Simulation summary

At the DFT-r2SCAN level, rhombohedral Mg₆SbPN₂ in R32 shows a formation energy per atom of -0.80 eV/atom.
At the DFT-PBE level, the Zn(Al) defect in orthorhombic AlCr₂B₂ in Cmmm (substitution level 1/5) shows a DOS near EF (about ±0.4 eV) of 0.588 states/eV per atom.